Simulation summary

- Sc4Hf2Sn3C3 (space group C2/c): r2SCAN ħω_p 3.38 eV, √⟨v_F²⟩ 5.21 ×10⁵ m/s, interconnect figure of merit ρλ 25.1 ×10⁻¹⁶ Ω m², minimum plasma energy ħω_p 1.60 eV, max. plasma freq. 4.00 eV, ρλ product along the best axis 18.3 ×10⁻¹⁶ Ω m²
- Pt3Ru2V3 (space group Immm): r2SCAN elastic stiffness constant C44 179 GPa, elastic stiffness constant C55 137 GPa, elastic stiffness constant C66 168 GPa